compound	space group	case	theory	result
tetragonal ruthenium dioxide	No. 136	+3% biaxial strain in (110), no Poisson relaxation	GFN1-xTB (tight binding)	lowest q = 0 optical phonon frequency ν_opt (minus sign if imaginary) 95.66 1/cm
LiTlS	P3m1	-	PBEsol	lowest q = 0 optical phonon frequency ν_opt (minus sign if imaginary) 108.8 1/cm; orientationally averaged electronic relative permittivity ε_r,∞ 7.495; long-wavelength refractive index n_∞ averaged over polarisation directions 2.738; n_e − n_o 0.141
rhombohedral GeSi11C2	No. 160	uniaxially strained by -2.4% along [0001]	r2SCAN	lowest q = 0 optical phonon frequency ν_opt (minus sign if imaginary) 62.11 1/cm
hexagonal CsKPdGe2	No. 187	-	MACE-MPA-0 (machine-learned potential)	lowest q = 0 optical phonon frequency ν_opt (minus sign if imaginary) -27.86 1/cm
tetragonal Zr3Sc3Ru2Au4	No. 139	-	HSE06	lowest q = 0 optical phonon frequency ν_opt (minus sign if imaginary) 36.26 1/cm
Mg2GeO4	Imma	-	r2SCAN	lowest q = 0 optical phonon frequency ν_opt (minus sign if imaginary) 160.2 1/cm
trigonal HfZrC	No. 156	-	PET-OMAD-S (machine-learned potential)	lowest q = 0 optical phonon frequency ν_opt (minus sign if imaginary) 155.1 1/cm
rhombohedral HgCd4SeTe4	No. 160	-0.75% equibiaxial strain in (0001)	PBEsol	lowest q = 0 optical phonon frequency ν_opt (minus sign if imaginary) 17.95 1/cm
rhombohedral GaAl6P4As3	No. 160	-2% equibiaxial strain in (11-20)	r2SCAN	lowest q = 0 optical phonon frequency ν_opt (minus sign if imaginary) 46.82 1/cm
Ru9Pt	P-6m2	-	PBEsol	lowest q = 0 optical phonon frequency ν_opt (minus sign if imaginary) 51.52 1/cm
Mg2STe	P3m1	-	PBEsol	lowest q = 0 optical phonon frequency ν_opt (minus sign if imaginary) 59.96 1/cm
tetragonal EuAgTeF	No. 129	cell parameters taken from EuAgSeF	PBEsol	lowest q = 0 optical phonon frequency ν_opt (minus sign if imaginary) 67.14 1/cm
rhombohedral MgLa2GeO6	No. 148	-	PBEsol	lowest q = 0 optical phonon frequency ν_opt (minus sign if imaginary) 26.40 1/cm
rhombohedral ZnSnSe3	No. 148	-	SevenNet-0 (machine-learned potential)	lowest q = 0 optical phonon frequency ν_opt (minus sign if imaginary) 37.67 1/cm
In4O5Te	C2/m	-	r2SCAN	lowest q = 0 optical phonon frequency ν_opt (minus sign if imaginary) -84.33 1/cm
L12 Al3Y	Pm-3m	-	PBEsol	lowest q = 0 optical phonon frequency ν_opt (minus sign if imaginary) 181.4 1/cm; EPC constant λ 0.244; electronic MFP λ_e (T = 300 K) 18.26 nm
trigonal TlInMo2O8	No. 164	-	PBEsol	lowest q = 0 optical phonon frequency ν_opt (minus sign if imaginary) 18.84 1/cm; orientationally averaged electronic relative permittivity ε_r,∞ 3.450; long-wavelength refractive index n_∞ averaged over polarisation directions 1.857; n_e − n_o -0.081
rhombohedral Cd3HgS2Te2	No. 160	-	PBEsol	lowest q = 0 optical phonon frequency ν_opt (minus sign if imaginary) 18.32 1/cm
orthorhombic SrMg2Se3	No. 71	cell parameters taken from CaMg2Se3	PBEsol	lowest q = 0 optical phonon frequency ν_opt (minus sign if imaginary) 64.56 1/cm; orientationally averaged electronic relative permittivity ε_r,∞ 6.518; long-wavelength refractive index n_∞ averaged over polarisation directions 2.553
LiTaIrAl	F-43m	at 4 GPa	r2SCAN	lowest q = 0 optical phonon frequency ν_opt (minus sign if imaginary) 178.8 1/cm; orientationally averaged electronic relative permittivity ε_r,∞ 18.42; long-wavelength refractive index n_∞ averaged over polarisation directions 4.292; n_e − n_o 0.000
tetragonal VMnGa	No. 107	cell parameters taken from VMnAl	HSE06	lowest q = 0 optical phonon frequency ν_opt (minus sign if imaginary) 194.0 1/cm
Pt2Si	I4/mmm	-2.4% biaxial strain in the (100) plane	HSE12	lowest q = 0 optical phonon frequency ν_opt (minus sign if imaginary) 161.7 1/cm
tetragonal V2Al	No. 139	-	PBEsol	lowest q = 0 optical phonon frequency ν_opt (minus sign if imaginary) 271.0 1/cm
trigonal LiYSTe	No. 156	-	PBEsol	lowest q = 0 optical phonon frequency ν_opt (minus sign if imaginary) 98.19 1/cm; orientationally averaged electronic relative permittivity ε_r,∞ 6.453; long-wavelength refractive index n_∞ averaged over polarisation directions 2.540; n_e − n_o -0.481